According to HSE, antifluorite potassium oxide has a unit cell volume of 261.7 Å³ and a number of atoms in the cell of 12. According to r²SCAN, cubic SrAg₄In (F4̄3m) has a volume of the unit cell (24 atoms) of 514.5 Å³. According to GGA-PBE, tetragonal ordered Sn₀.₅Si₀.₅O₂ (P4̄2₁m) has a unit cell volume (12 atoms) of 122.4 Å³. At the r²SCAN level, rhombohedral La₂TeI₂ (R3̄m) shows a unit cell volume (hexagonal axes, 15 atoms) of 605.9 Å³ and a volume per atom of 40.39 Å³.